First-principles data

| Compound | Symmetry | Case | Functional | Result | observed |
|---|---|---|---|---|---|
| CrRh₃Ir₂ | P2₁/m | - | DFT-r2SCAN | 3d-projected local density of states at the Fermi level per eV per chromium atom 0.90; 4d-projected local density of states at the Fermi level per eV per rhodium atom 0.84; 5d-projected local density of states at the Fermi level per eV per iridium atom 0.90 | - |
| Cs₂Ac₂PuO₆ | C2/m | - | DFT-r2SCAN | n-type DOS effective mass 4.3 mₑ; N_C (300 K) 2.2e+20 cm^-3; separation between the lowest conduction band and the next one of the same spin 0.08 eV; energy of the opposite-spin conduction band minimum above the CBM 0.81 eV; hole mass 32 mₑ; hole DOS mass m_dh 19 mₑ | - |
| Cs2Cu2F7 | C2/m | - | DFT-r2SCAN | calculated band gap 0.71 eV | - |
| NiCu₁₄Si | Amm2 | - | DFT-r2SCAN | atomic volume 11.4 Å³ per atom | - |
| Gd₄GaSbS₉ | Aea2 | r²SCAN-relaxed geometry | LC-ωPBE | calculated band gap 7.89 eV | band gap 2.41 eV (orthorhombic) |
| Y₂Ru₃PtSi₄ | P4̄m2 | - | DFT-r2SCAN | free-carrier plasma frequency 3.97 eV; r.m.s. Fermi speed 5.34 ×10⁵ m/s; product of resistivity and mean free path 17.4 ×10⁻¹⁶ Ω m²; ħω_p,min 3.66 eV; max. plasma freq. 4.53 eV; ρλ along the most favorable axis 14.7 ×10⁻¹⁶ Ω m² | - |
| V₃GeC | Cmcm | - | DFT-r2SCAN | worst-axis resistivity scaling figure of merit ρ_0 × λ 24.6 ×10⁻¹⁶ Ω m² | - |
| Ba2LaTeO6 | I4/m | - | DFT-r2SCAN | colour parameter L* 43; a* 0.00; CIELAB yellow-blue coordinate b* -8; CIE 1976 a,b chroma 8 | - |